BaAlGe (P63/mmc); r2SCAN; absorptive part of the interband relative permittivity at 3 eV 13; absorptive part of the interband relative permittivity at 5 eV 7.3
Rh2Bi3 (P63/mmc); r2SCAN; absorptive part of the interband relative permittivity at 0.5 eV 93; absorptive part of the interband relative permittivity at 0.75 eV 54; absorptive part of the interband relative permittivity at 1 eV 35; absorptive part of the interband relative permittivity at 1.25 eV 43; absorptive part of the interband relative permittivity at 1.5 eV 35; absorptive part of the interband relative permittivity at 2 eV 17
Mo4Zn5 (I4/mmm); r2SCAN; absorptive part of the interband relative permittivity at 3 eV 26; absorptive part of the interband relative permittivity at 5 eV 12
Pd3Zn3Al (R-3m); r2SCAN; absorptive part of the interband relative permittivity at 3 eV 5.1; absorptive part of the interband relative permittivity at 5 eV 5.5
HoRu3B2 (P6/mmm); r2SCAN; absorptive part of the interband relative permittivity at 3 eV 15; absorptive part of the interband relative permittivity at 5 eV 8.1
Ca5MgCu2 (Immm); r2SCAN; absorptive part of the interband relative permittivity at 0.5 eV 110; absorptive part of the interband relative permittivity at 0.75 eV 48; absorptive part of the interband relative permittivity at 1 eV 29; absorptive part of the interband relative permittivity at 1.25 eV 21; absorptive part of the interband relative permittivity at 1.5 eV 12; absorptive part of the interband relative permittivity at 2 eV 6.5
Hf6Si2B (P-62m); r2SCAN; absorptive part of the interband relative permittivity at 0.5 eV 45; absorptive part of the interband relative permittivity at 0.75 eV 26; absorptive part of the interband relative permittivity at 1 eV 18; absorptive part of the interband relative permittivity at 1.25 eV 17; absorptive part of the interband relative permittivity at 1.5 eV 25; absorptive part of the interband relative permittivity at 2 eV 29
Y4AsTe3 (Cmmm); r2SCAN+rVV10; absorptive part of the interband relative permittivity at 0.5 eV 31; absorptive part of the interband relative permittivity at 0.75 eV 18; absorptive part of the interband relative permittivity at 1 eV 21; absorptive part of the interband relative permittivity at 1.25 eV 10; absorptive part of the interband relative permittivity at 1.5 eV 5.8; absorptive part of the interband relative permittivity at 2 eV 3.7
MgMoSn4 (I4/mcm); r2SCAN; absorptive part of the interband relative permittivity at 3 eV 22; absorptive part of the interband relative permittivity at 5 eV 11
MgFe2P2 (I4/mmm); r2SCAN; absorptive part of the interband relative permittivity at 3 eV 9.4; absorptive part of the interband relative permittivity at 5 eV 12
Y3Sn5Bi2 (Cmmm); r2SCAN+rVV10; absorptive part of the interband relative permittivity at 3 eV 13; absorptive part of the interband relative permittivity at 5 eV 6.6
BaNiIrCu (R3m); r2SCAN; absorptive part of the interband relative permittivity at 0.5 eV 59; absorptive part of the interband relative permittivity at 0.75 eV 27; absorptive part of the interband relative permittivity at 1 eV 15; absorptive part of the interband relative permittivity at 1.25 eV 17; absorptive part of the interband relative permittivity at 1.5 eV 21; absorptive part of the interband relative permittivity at 2 eV 21
LaZrRh2 (P4/mmm); r2SCAN; absorptive part of the interband relative permittivity at 0.5 eV 55; absorptive part of the interband relative permittivity at 0.75 eV 39; absorptive part of the interband relative permittivity at 1 eV 35; absorptive part of the interband relative permittivity at 1.25 eV 31; absorptive part of the interband relative permittivity at 1.5 eV 28; absorptive part of the interband relative permittivity at 2 eV 18
AcFePH (P4/nmm); r2SCAN; absorptive part of the interband relative permittivity at 0.5 eV 18; absorptive part of the interband relative permittivity at 0.75 eV 13; absorptive part of the interband relative permittivity at 1 eV 8.8; absorptive part of the interband relative permittivity at 1.25 eV 9.4; absorptive part of the interband relative permittivity at 1.5 eV 12; absorptive part of the interband relative permittivity at 2 eV 12
LaAu2Al (Pnma); r2SCAN; absorptive part of the interband relative permittivity at 3 eV 9.2; absorptive part of the interband relative permittivity at 5 eV 7.9
Sr2AgAu3In4 (P-4m2); r2SCAN; absorptive part of the interband relative permittivity at 0.5 eV 92; absorptive part of the interband relative permittivity at 0.75 eV 33; absorptive part of the interband relative permittivity at 1 eV 26; absorptive part of the interband relative permittivity at 1.25 eV 20; absorptive part of the interband relative permittivity at 1.5 eV 18; absorptive part of the interband relative permittivity at 2 eV 16